Calculated properties

When MnNi<sub>5</sub>Rh<sub>4</sub> [C2/m, no. 12] is calculated with r²SCAN, the volume of the conventional unit cell is 247.2 Å³ and the number of atoms in the cell is 20.
When RbKBr₂ [Fm-3m, No. 225] is calculated with r²SCAN, the cell volume is 534.6 Å³, the number of formula units Z is 4 and the volume per atom is 33.42 Å³.
When TbNiC₂ [Amm2, No. 38] is calculated with r²SCAN, the volume of the unit cell (8 atoms) is 97.44 Å³ and the volume per atom is 12.18 Å³.
We ran GGA-PBEsol on rock salt BrLi [Fm-3m, no. 225] and found that its unit-cell volume is 158.6 Å³ and its number of atoms in the cell is 8.
We ran r²SCAN on As<sub>4</sub>GeMg<sub>2</sub>Sn [I-4, no. 82] and found that its conventional cell volume is 418.3 Å³, its number of atoms in the cell is 16 and its volume per atom is 26.15 Å³.
When Au<sub>2</sub>LaPd<sub>5</sub> [P4/mmm, no. 123] is calculated with r2SCAN+rVV10, the conventional cell volume is 137.0 Å³, the number of formula units Z is 1 and the volume per atom is 17.12 Å³.
When AlMoNiTi [F-43m, no. 216] is calculated with LDA, the cell volume (Z = 4) is 214.2 Å³.
We ran GGA-PBEsol on GeNi<sub>3</sub> [Fm-3m, no. 225] and found that its cell volume V is 176.3 Å³ and its number of formula units Z is 4.
We ran HSE on CaO<sub>4</sub>Ru [I4<sub>1</sub>/a, no. 88] and found that its cell volume V (Z = 4) is 313.7 Å³ and its volume per atom is 13.07 Å³.
We ran MS2 on rhombohedral F<sub>3</sub>Ti and found that its unit cell volume (hexagonal axes) is 360.5 Å³, its number of formula units Z is 6 and its volume per atom is 15.02 Å³.
We ran r²SCAN on Si<sub>5</sub>Sn<sub>3</sub> [R3m, no. 160] and found that its unit cell volume (hexagonal axes) is 609.1 Å³, its number of formula units Z is 3 and its volume per atom is 25.38 Å³.
When Ag<sub>2</sub>GeSTe<sub>2</sub> [Cmc2<sub>1</sub>, no. 36] is calculated with HSEsol, the volume of the conventional unit cell (Z = 4) is 646.7 Å³.